Calculated properties

HSE06+D3 run on HfSnS4 (C2/c, No. 15) finished: unit cell volume = 559.5 Å³, number of formula units Z = 4